First-principles data

Calculations on Rb₃KCu₂As₂ (Pm) with HSE06 yield a cell volume V (8 atoms) of 246.3 Å³.
With r2SCAN+rVV10, we obtain for LiHgTe2 (R-3m) a cell volume V (hexagonal axes, 12 atoms) of 305.6 Å³ and a volume per atom of 25.47 Å³.
With rVV10, we obtain for L12 CrNi₃ (Pm3̄m) a unit cell volume (Z = 1) of 45.39 Å³.
With r2SCAN, we obtain for ScInTe₃ (R3m) a volume of the unit cell (hexagonal axes) of 511.4 Å³ and a number of atoms in the cell of 15.